DFT results

We ran HSE06 hybrid DFT on Cr3LiCs2F12 [#166] and found that its sizes of the largest moments within atomic spheres (Cr) is 2.39 μB. When aragonite-type SrCO3 is calculated with r2SCAN meta-GGA, the shear modulus is 33.1 GPa, the Young's modulus is 84.9 GPa, the Poisson ratio is 0.28, the density is 3.80 g/cm³, the hydrostatic bulk modulus is 62.0 GPa and the universal anisotropy index is 0.48. In experiments on it, the shear modulus is 32 GPa (strontianite (aragonite type), single crystal, 298 K, aggregate from single-crystal stiffnesses, Brillouin spectroscopy), the density is 3.785 g/cm³ (strontianite, 299 K, X-ray cell volume) and the bulk modulus is 59 GPa (strontianite (aragonite type), single crystal, 298 K, adiabatic, from single-crystal stiffnesses, Brillouin spectroscopy). We ran r2SCAN+U+rVV10 on C5H11MnNO6 [#9] and found that its elastic constant (C44) is 13.8 GPa, its elastic constant (C55) is 12.9 GPa, its elastic constant (C66) is 9.6 GPa, its elastic constant (C15) is 5.8 GPa, its elastic constant (C25) is -5.1 GPa and its elastic constant (C35) is -3.0 GPa. We ran r2SCAN meta-GGA on La3Pd8Zn [R3m] and found that its unscreened plasma energy of free electrons is 2.57 eV, its least unscreened plasma energy over polarisations is 2.25 eV, its lowest plasmon is 10.11 eV, its sunlight absorbed by an opaque piece is 45 %, its daylight through a 10 nm film is 23 % and its width of hyperbolic range is 0.00 eV. When PdPt4La [#187] is calculated with DFT (PBEsol), the formation energy is -0.7 eV/atom. When NbHfSr2O6 [#14] is calculated with r2SCAN+rVV10, the spin polarisation of the current, negative for the minority spin is 0.00 %, the root-mean-square Fermi velocity is 2.26 10⁵ m/s, the lowest plasma frequency of any direction is 1.18 eV, the resistivity times mean free path is 56.8 10⁻¹⁶ Ω m², the resistivity times mean free path, along the best axis is 46.4 10⁻¹⁶ Ω m² and the resistivity times mean free path, along the worst axis is 83.4 10⁻¹⁶ Ω m². We ran r2SCAN meta-GGA on CaLu2ZrN4 [Fmm2] and found that its volume is 13 Å³/atom. We ran r2SCAN meta-GGA on La3CoGa3Si2 [P-62m] and found that its states at the Fermi level is 0.28 per eV per atom.